At the r²SCAN+U level, NiSbAsO6 (P-31c) shows an ω_max of 734 cm-1, a highest zone-centre LO frequency of 734 cm-1, a mean phonon frequency of 422 cm-1, a θD (from mean phonon frequency) of 809 K, a width of the widest forbidden frequency range between phonon bands of 15 cm-1 and a zero-point energy (ZPE) of 78.4 meV/atom.
At the r2SCAN level, NiC4N6 (P42/mnm) shows an ω_max of 2353 cm-1, a highest zone-centre LO frequency of 2353 cm-1, a mean phonon frequency of 661 cm-1, a θD (from mean phonon frequency) of 1268 K, a width of the widest forbidden frequency range between phonon bands of 885 cm-1 and a zero-point energy (ZPE) of 122.9 meV/atom.
According to r²SCAN+rVV10, GeP (R3m, rhombohedral) (remark: may be too low, without LO-TO splitting) has an ω_max of 397 cm-1.
According to r2SCAN, Sr3CaRhO6 (R-3c, rhombohedral) (remark: may be too low, without LO-TO splitting) has an ω_max of 596 cm-1.